Simulation summary

Crystal, Space group, Functional, Volume [Å³ per atom]
AgAu2BaGa2, P-3m1, r2SCAN meta-GGA, 23